We ran r2SCAN+rVV10 on CsTlTe2 (space group I4/mcm) and found that its ⟨V_Bader⟩(Cs) is 35.9 Å³, its ⟨V_Bader⟩(Tl) is 28.5 Å³ and its ⟨V_Bader⟩(Te) is 46.7 Å³.
When barium diselenite (space group C2/c) is calculated with r2SCAN+rVV10, the ⟨V_Bader⟩(Ba) is 24.2 Å³, the ⟨V_Bader⟩(Se) is 14.3 Å³ and the ⟨V_Bader⟩(O) is 15.3 Å³.
When Rh5Cu5B2 (rhodium copper boride) (space group F-43m) is calculated with r2SCAN meta-GGA, the ⟨V_Bader⟩(Rh) is 14.5 Å³, the ⟨V_Bader⟩(Cu) is 10.9 Å³ and the ⟨V_Bader⟩(B) is 6.4 Å³.
When BaTaNbS6 (barium tantalum niobium sulfide) (space group P3) is calculated with r2SCAN+rVV10, the ⟨V_Bader⟩(Ba) is 27.2 Å³, the ⟨V_Bader⟩(Ta) is 12.1 Å³, the ⟨V_Bader⟩(Nb) is 12.2 Å³ and the ⟨V_Bader⟩(S) is 27.9 Å³.
When Hf3AlN (hafnium aluminum nitride) (space group Cmcm) is calculated with r2SCAN meta-GGA, the ⟨V_Bader⟩(Hf) is 16.2 Å³, the ⟨V_Bader⟩(Al) is 22.7 Å³ and the ⟨V_Bader⟩(N) is 11.9 Å³.
We ran r2SCAN meta-GGA on intermetallic MgAg6Zn12 (space group R-3m) and found that its ⟨V_Bader⟩(Mg) is 5.7 Å³, its ⟨V_Bader⟩(Ag) is 19.2 Å³ and its ⟨V_Bader⟩(Zn) is 14.7 Å³.
When aluminum selenite (space group P6_3/m) is calculated with r2SCAN meta-GGA, the ⟨V_Bader⟩(Al) is 3.2 Å³, the ⟨V_Bader⟩(Se) is 16.6 Å³ and the ⟨V_Bader⟩(O) is 14.1 Å³.
We ran r2SCAN meta-GGA on Rb2U3O8(TeO3)2 (space group P-1) and found that its ⟨V_Bader⟩(Rb) is 26.5 Å³, its ⟨V_Bader⟩(U) is 14.5 Å³, its ⟨V_Bader⟩(Te) is 22.0 Å³ and its ⟨V_Bader⟩(O) is 16.6 Å³.